Task: estimate the r2SCAN result for Ca2ZrSi4O12 (P21/m).
Answer: volume of the conventional unit cell 511.9 Å³ and number of atoms in the cell 38